DFT results

vacancy-ordered double perovskite TiCs2Cl6 was studied in Boltzmann transport at a constant relaxation time (r²SCAN's bands fitted to HSE06's, with spin-orbit coupling), where its m*_cond (p = 10²¹ cm⁻³, T = 600 K) equals 3.18 m_e, its Seebeck coefficient at 600 K and a hole concentration of 10²¹ cm⁻³ in the constant relaxation time approximation equals 216 μV/K, its n-type power factor anisotropy at 600 K (best-axis peak over worst-axis value at the same doping) equals 1.0, its p-type power factor anisotropy at 600 K (best-axis peak over worst-axis value at the same doping) equals 1.0, its n-type Fermi surface complexity factor Nv*K* (10²¹ cm⁻³, 600 K) equals 0.5 and its complexity factor Nv*K* for p-type doping of 10²¹ carriers/cm³ at 600 K equals 2.3.